triclinic Bi3O2(PO4)2 (P-1) / r2SCAN / net spin moment (with spin-orbit coupling) 0.97 μB per formula unit
tetragonal TaNi9Ga2 (P4/mmm) / r2SCAN / net spin moment (with spin-orbit coupling) 0.82 μB per formula unit
monoclinic TlMn4O8 (C2/m) / r2SCAN+U / net spin moment (with spin-orbit coupling) 12.99 μB per formula unit
La3Cu3Au (Imm2) / r2SCAN / net spin moment (with spin-orbit coupling) 0.50 μB per formula unit